formula  space group  theory  result
Au3Pt2Mg4  C2/m  r2SCAN meta-GGA  dNN(Mg–Au) 2.72 Å; dNN(Mg–Pt) 2.74 Å
Sr3In8Ga3  Immm  r2SCAN meta-GGA  dNN(In–Ga) 2.90 Å; nearest-neighbour In–In distance 2.90 Å; dNN(Sr–Ga) 3.30 Å; dNN(Sr–In) 3.52 Å
C14H24Cl2N4O10  P-1  r²SCAN+rVV10  dNN(H–O) 0.97 Å; dNN(H–N) 1.04 Å; dNN(C–H) 1.08 Å; dNN(C–N) 1.34 Å; nearest-neighbour C–C distance 1.39 Å; dNN(O–Cl) 1.44 Å
In2EuSe2S2  Cccm  r²SCAN+rVV10  dNN(In–S) 2.45 Å; dNN(In–Se) 2.61 Å; dNN(Eu–S) 3.11 Å